{"formula": "HfNbCSn", "sg": "P63mc", "xc": "PBEsol+DMFT", "electronic specific-heat coefficient γ [mJ/(mol K²)]": 6.304}